Task: estimate the HSE06 hybrid DFT result for a (010)-oriented Cs2RbFeC6N6 surface [P21/c] (top layer N (out of CN2), then CN (out of CN2), C, Cs, N, C, RbFe, C, N, Cs, C, CN2, CN2 and C, from the bulk band edges).
Answer: surface ionization potential (IP) 7.86 eV